1. orthorhombic KH₂PO₄: r2SCAN calculated least direct gap 6.27 eV [expt.: KH2PO4 (I-42d): band gap = 7.0 eV (298 K)]
2. Ni₂PtAl (space group I4̄m2, no. 119): r2SCAN log moment slope with log volume 1.90, hydrostatic bulk modulus 209 GPa
3. W2Ir3B5 (space group Imm2): r2SCAN mean Bader charge (W) 1.25 e, mean Bader charge (Ir) -0.52 e, mean Bader charge (B) -0.19 e
4. ZnInGaTe₃S (space group P1, no. 1): r²SCAN+rVV10 elastic constant (C45) -0.8 GPa, elastic constant (C46) 1.0 GPa, elastic constant (C56) -0.8 GPa
5. ScHfRuAl (space group P4mm, no. 99): r2SCAN plasma frequency 2.29 eV, rms Fermi velocity 3.22 ×10⁵ m/s, resistivity times mean free path 36.0 ×10⁻¹⁶ Ω m², lowest plasma frequency 1.95 eV, highest plasma frequency 2.85 eV, resistivity times mean free path along best axis 23.2 ×10⁻¹⁶ Ω m²
6. R8 Ge (space group R3̄, no. 148): r2SCAN net magnetic moment 0.0 μB per atom
7. C₁₄H₁₄B₂N₂NiO₈S₄ (space group P1̄, no. 2): r²SCAN+rVV10 calculated band gap 1.0 eV
8. FeTeSe (space group P2/m, no. 10): r2SCAN elastic constant (C11) 95.1 GPa, elastic constant (C12) 37.4 GPa, elastic constant (C13) 29.5 GPa, elastic constant (C22) 75.6 GPa, elastic constant (C23) 29.7 GPa, elastic constant (C33) 100 GPa
9. Ba2Zn3Al4Sn (space group P-4m2): r2SCAN calculated band gap 0.0 eV
10. NiP₂O₇ (space group P1̄, no. 2): r²SCAN+U bulk modulus 47 GPa
11. RhTi3S6 (space group R-3), (2-1-16) surface: r2SCAN work function 5.0 eV
12. Ba₃P₂Se₈ (space group P2₁/c, no. 14), Vac_{Ba} center, on the 4e position, fractional coordinates 0.42, 0.52, 0.33: r²SCAN+rVV10 with HSE06 band edges (remark: further charges may be stable) unpaired electrons (charge +2) 0.00, unpaired electrons (charge 0) 0.00, unpaired electrons (charge -1) 1, unpaired electrons (charge -2) 0.00